With HSE06, we obtain for LiHS in Ama2, orthorhombic a computed energy gap of 4.67 eV.
Calculations on the lithium chromium uranium sulfide Li2CrUS4 in P2/m, monoclinic with r2SCAN yield a net spin moment of 0.75 μ_B/atom.
Calculations on the sodium calcium arsenide NaCaAs in F-43m, cubic with HSE06 yield a net spin moment of 0.00 μ_B/atom.
Calculations on the (001) surface of SrGe2B2O8 in Pnma (ending in SrO3 over 2 B, from the bulk band edges) with r2SCAN yield a CBM depth below vacuum of 2.52 eV.
Calculations on the radium lanthanum bismuth oxide Ra2LaBiO6 in R-3, rhombohedral with r²SCAN shifted to the HSE06 gap yield a refractive index extrapolated to infinite wavelength of 2.05, an ε_inf of 4.19, a refractive index at a wavelength of 589 nm of 2.10, a birefringence in the long-wavelength limit of 0.012, a birefringence at 589 nm of 0.013 and an Abbe no. of 25.
Calculations on the cesium rubidium lead arsenide CsRbPb2As2 in P3m1, trigonal with HSE06 yield a computed minimum direct band gap of 0.87 eV, a computed energy gap including spin-orbit interaction of 0.44 eV and a computed E_g^dir (with SOC) of 0.51 eV.
Calculations on Pd4SeS7 in P3m1 with rVV10 yield a N(E) within ~0.4 eV of E_F of 0.370 states/eV per atom and a mixing enthalpy with respect to P-3m1 PdSe2 and P-3m1 PdS2 of 1.657 meV per atom.
Calculations on BaSrPtGa intermetallic in R3m, rhombohedral (2 GPa) with r2SCAN yield a min. optical phonon freq. at Γ (imag. as negative) of 55.63 cm⁻¹.
Calculations on InSbS2 in R-3m, rhombohedral with r²SCAN+rVV10 yield a N(E_F) with SOC of 0.15 per eV per atom.
With r2SCAN, we obtain for the point defect Mo_Nb in palladium niobium sulfide PdNb2S6 in C2/m, monoclinic (substituted fraction x = 1/6) (remark: doubtful: it includes the strain energy of another functional's geometry) a substitution energy E_sub of 1.77 eV.
Calculations on Y2Cu2O5 in Pna21 with r²SCAN and HSE06 yield a maximum squared thickness-shear coupling factor of 0.0 %, a maximum e_31,f of a clamped film of 0.11 C/m² and an energy harvesting figure of merit in the optimum orientation of 0.1 GPa.
With HSE06 with spin–orbit coupling, we obtain for AlAs0.5625P0.4375/In0.4375Ga0.5625P on GaAs(001) a conduction band offset ΔE_c (positive if lower in AlAs0.5625P0.4375) of 0.279 eV, a valence band offset ΔE_v (positive if lower in In0.4375Ga0.5625P) of -0.238 eV, a computed bandgap of AlAs0.5625P0.4375 of 1.914 eV and a computed bandgap of In0.4375Ga0.5625P of 1.955 eV.
Calculations on CuAsSe4 in C2/c, monoclinic with PET-OMAD-S (machine-learned potential) (remark: doubtful: it relaxed to a cell whose proportions differ from the given one's by over 8%; without LO-TO splitting) yield a highest Γ-point phonon frequency of 323 cm⁻¹.
Calculations on FeCo14Ni in Amm2 with r2SCAN yield a volume per atom of 10.8 Å³/atom.
With r2SCAN, we obtain for InAsO3 in Pnma, orthorhombic a V_zz at the In nucleus of -6.20 ×10²¹ V/m², an asymmetry parameter η of the In EFG tensor of 0.85, a magnitude of the In quadrupole coupling constant of 116 MHz, a highest zero-field quadrupole resonance frequency of the In nuclei of 18.1 MHz, a V_zz at the As nucleus of -24.4 ×10²¹ V/m² and an asymmetry parameter η of the As EFG tensor of 0.17.
With r²SCAN+U, we obtain for the (112) surface plane of copper nickel chromium oxide CuNiCr2O8 in C2/m, monoclinic (top layer O, then 2 O, O and Cr) a site-projected magnetic moment of the outermost Ni atoms of 1.64 μB and a site-projected magnetic moment of the outermost Cu atoms of 0.61 μB.
With PBEsol, we obtain for Ag7Zr6F31 in R-3 (+1% uniaxial strain along [11-20]) a CBM effective mass of 0.68 m₀.
Calculations on the chromium chloride CrCl3 in C2/m, monoclinic with vdW-DF2 yield a formation energy from the elements of -1.43 eV/atom. As measured, it has a formation enthalpy of -136.2 kcal/mol (violet form).
Calculations on Y5Hg2Te2 in Cmce with r²SCAN+rVV10 yield a formation energy from the elements of -1.02 eV/atom.
Calculations on ZrIr2Si2 in I4/mmm with PBEsol yield a volume per atom of 15.3 Å³/atom.
Calculations on P63/mmc WS2(0001) on R-3 MgPSe3(0001) with r²SCAN+rVV10 with HSE06 band edges yield a valence band offset ΔE_v (positive if lower in MgPSe3) of 1.14 eV and a conduction band offset ΔE_c (positive if lower in MgPSe3) of -0.36 eV.
Calculations on Y2Pt3P in Fmmm with r2SCAN yield a V_zz at the P nucleus of -2.05 ×10²¹ V/m² and an asymmetry parameter η of the P EFG tensor of 0.12.
Calculations on C10H20MgO12 in P-1, triclinic (1.5 GPa) with optB88-vdW yield a computed energy gap of 3.16 eV.
Calculations on the random-alloy phase of PbZr0.25Hf0.75O3 in Pbam, orthorhombic with r2SCAN yield a mean nearest-neighbour Zr–O distance of 2.11 Å and a mean nearest-neighbour Hf–O distance of 2.10 Å.